Calculated properties

## YAl3C3 (P63/mmc)
r²SCAN+SOC results
remark: The undoped crystal's own electrons and holes change the coefficient by 10 μV/K or more up to 10¹⁸ per cm³ at 300 K, up to 10¹⁹ at 600 K and up to 10²⁰ at 900 K, and the second set's often at heavier doping and lower temperature too. Those values, of which some even have their sign reversed, hang on the gap, and on giving electrons and holes the same relaxation time. r2SCAN usually makes a gap too narrow. HSE06 gives these bands a gap of 0.60 eV
Seebeck tensor component S_aa at 300 K without doping: -375 μV/K
Seebeck tensor component S_aa at 600 K without doping: -266 μV/K
Seebeck tensor component S_aa at 900 K without doping: -217 μV/K
Seebeck coefficient S_c of the undoped material at 300 K: 300 μV/K
Seebeck coefficient S_c of the undoped material at 600 K: 177 μV/K

## In2Sn3S7 (P21/m)
HSE06+SOC results
S (undoped, 600 K): -165 μV/K
S (undoped, 900 K): -96 μV/K

## FeGa3 (P42/mnm)
r²SCAN+SOC results
remark: The undoped crystal's own electrons and holes change the coefficient by 10 μV/K or more up to 10¹⁹ per cm³ at 600 K and up to 10²⁰ at 900 K, and the second set's often at heavier doping and lower temperature too. Those values, of which some even have their sign reversed, hang on the gap, and on giving electrons and holes the same relaxation time. HSE06 gives these bands a gap of 0.94 eV
S (undoped, 300 K): -86 μV/K
S (undoped, 600 K): 0 μV/K
S (undoped, 900 K): -49 μV/K

## Cu2TeSe3 (Cc)
r²SCAN+SOC results
remark: The undoped crystal's own electrons and holes change the coefficient by 10 μV/K or more up to 10¹⁹ per cm³ at 600 K and up to 10²⁰ at 900 K, and the second set's often at heavier doping and lower temperature too. Those values hang on the gap, and on giving electrons and holes the same relaxation time. r2SCAN usually makes a gap too narrow. HSE06 gives these bands a gap of 0.97 eV
S (undoped, 300 K): -217 μV/K
S (undoped, 600 K): -70 μV/K
S (undoped, 900 K): -6 μV/K